First-principles data

Compound & Symmetry & System & Method & Remark & Result & experiment \\
\hline
clinoenstatite-type MgGeO3 & - & vacancy on the Mg sublattice, atomic position 4e: 0, 0.73, 0.25 & hybrid DFT (HSE06) & - & (0/-1) defect level above the top of the valence band 1.13 eV; (0/-1) defect level below the bottom of the conduction band 3.46 eV; (-1/-2) defect level above the top of the valence band 1.56 eV; (-1/-2) defect level below the bottom of the conduction band 3.03 eV & - \\
Ca6Bi2AsP & P21/c & O on P's site & DD-RSH-CAM & - & (+1/0) defect level above the top of the valence band 1.49 eV; (+1/0) defect level below the bottom of the conduction band 0.00 eV & - \\
Mg2NiRuSb2 & Ibam & - & DFT (r2SCAN) & - & C11 166 GPa; C12 53.3 GPa; C13 57.3 GPa; C22 164 GPa; C23 48.0 GPa; C33 161 GPa & - \\
Nb5W5Mo2 & C2/m & - & DFT (r2SCAN) & - & ε2^inter(0.5 eV) 67; ε2^inter(0.75 eV) 43; ε2^inter(1 eV) 34; ε2^inter(1.25 eV) 32; ε2^inter(1.5 eV) 29; ε2^inter(2 eV) 23 & - \\
orthorhombic Ba3MgIr2 & Cmcm & - & r2SCAN+rVV10 & - & mean atomic volume 33.1 A^3/atom & - \\
orthorhombic SrCa4Pd & Immm & - & DFT (r2SCAN) & - & computed E_gap 0.00 eV & - \\
orthorhombic LiSrTa2O6F & Imma & - & DFT (r2SCAN) & - & principal component of the electric field gradient at the lithium site -0.166 ×10²¹ V/m²; η of the EFG at Li 0.01; absolute value of eQV_zz/h at the lithium nucleus 0.160 MHz; max. NQR freq. (Li) 0.080 MHz; principal component of the electric field gradient at the strontium site -3.15 ×10²¹ V/m²; η of the EFG at Sr 0.94 & - \\
Zr3ZnO & Cmcm & - & DFT (r2SCAN) & - & NN Zr–O separation 2.28 Å; NN Zr–Zn separation 2.79 Å & - \\
tetragonal ordered Ta0.5Nb2.5Ru & I4/mmm & - & DFT (r2SCAN) & - & worst-axis resistivity scaling figure of merit ρ0 × λ 12.2 ×10⁻¹⁶ Ω m² & - \\
hexagonal SmCuSn & P63mc & conduction electrons & r2SCAN with spin–orbit coupling & The undoped crystal's own electrons and holes change the coefficient by 10 μV/K or more up to 10²¹ per cm³ at 300 K, up to 10²¹ at 600 K and up to 10²¹ at 900 K, and the second set's often at heavier doping and lower temperature too. Those values hang on the overlap, and on giving electrons and holes the same relaxation time. r2SCAN can close a real gap. In the DFT code and without spin-orbit coupling, HSE06 gives these bands no gap & 300 K Seebeck coefficient when doped to 1e+18 carriers per cubic centimeter -18 μV/K; 300 K Seebeck coefficient when doped to 1e+19 carriers per cubic centimeter -18 μV/K; 300 K Seebeck coefficient when doped to 1e+20 carriers per cubic centimeter -18 μV/K; 300 K Seebeck coefficient when doped to 1e+21 carriers per cubic centimeter -19 μV/K & - \\
tetragonal Sr3Ag2Sc2O5S2 & I4/mmm & - & DFT (r2SCAN) & - & me* 0.58 mₑ & - \\
hexagonal Pd2SnTe & P-6m2 & - & r2SCAN+rVV10 & - & ρ 9.24 g/cm^3; ΔE vs. competing phases 14 meV per atom; cohesive energy (E_coh) 4.18 eV/atom; DOS at EF 0.33 per eV per atom & - \\
orthorhombic Ta4ReWMn2 & Pmm2 & - & PBEsol+DMFT & - & largest long-lived d-shell local moment in the paramagnetic state 0.158 μB; largest instantaneous d-electron local moment 1.816 μB; m*/m_band 1.149 & - \\
(110) rock-salt ScN surface & - & outermost layer half a plane of ScN, subsurface ScN, from the bulk band edges & DFT (r2SCAN) & - & VBM depth below vacuum 3.70 eV & - \\
orthorhombic YMgAlSe4 & Imma & Mg-on-Y antisite defect, at the defect's most favorable μ limit & r2SCAN+rVV10 with HSE06 band edges & further charges may be stable & defect formation energy with EF halfway between the VBM and CBM 0.52 eV & - \\
cubic Hg3(PO4)Cl & P213 & - & DFT (r2SCAN) & - & me* 1.20 mₑ & - \\
Be4BPS4 & Pmn21 & (152) surface & DFT (r2SCAN) & - & E_surf 0.86 J m⁻² & - \\
monoclinic Ga2O3 & - & defect pair of a Zn-on-Ga substitution and a Ge-on-Ga substitution & hybrid DFT (HSE06) & - & (+2/+1) defect level above the top of the valence band 0.29 eV; (+2/+1) defect level below the bottom of the conduction band 3.90 eV; (+1/0) defect level above the top of the valence band 0.71 eV; (+1/0) defect level below the bottom of the conduction band 3.48 eV & - \\
(-111) triclinic C24H26Cd2N4O10 surface & P-1 & outermost layer H, subsurface 2 H, from the bulk band edges & r2SCAN+rVV10 & - & VBM depth below vacuum 6.39 eV & - \\
BaMg2Ti2O7 & Imm2 & (010) surface, ending in O over 2 Mg, from the bulk band edges & hybrid DFT (HSE06) & - & VBM depth below vacuum 6.75 eV & - \\
Ba2SrB18 & P4/mmm & - & DFT (r2SCAN) & - & shortest B–B distance 1.70 Å; NN Sr–B separation 3.10 Å; NN Ba–B separation 3.13 Å & - \\
wurtzite AlSb & P63mc & - & r2SCAN+rVV10 & - & distance to the convex hull 8 meV per atom; cohesive energy (E_coh) 3.50 eV/atom; ρ 4.23 g/cm^3; E_form (SOC) -0.228 eV/atom & AlSb (F-43m): cohesive energy = 160 kcal/mol, or 3.47 eV per atom, density = 4.28 g/cm³; AlSb (zincblende, F-43m): formation enthalpy = -0.26 eV/atom (300 K) \\
rhombohedral RbIO3 & R3m & - & DFT (r2SCAN) & - & electron DOS effective mass 1.0 mₑ; conduction band effective density of states Nc at 300 K 2.5e+19 cm^-3; energy of the next conduction band above the lowest one 0.00 eV; effective hole mass 1.2 mₑ; valence band DOS mass 1.2 mₑ; effective density of states for holes at T = 300 K 3.5e+19 cm^-3 & - \\
tetragonal RbNaS & P4/nmm & - & hybrid DFT (HSE06) & - & ε∞ 3.28; RI 1.81; double refraction 0.005; electronic zero-frequency reflectivity R(0) 0.083; αel 8.41 Å³ per formula unit & - \\